We ran LDA on As2Te2S (R-3m) and found that its unit-cell volume (hexagonal axes) is 360.5 Å³ and its number of atoms in the cell is 15.
When the Ni-Rh compound Ni3Rh4 (Cm, no. 8) is calculated with r²SCAN, the unit-cell volume is 176.0 Å³ and the number of atoms in the cell is 14.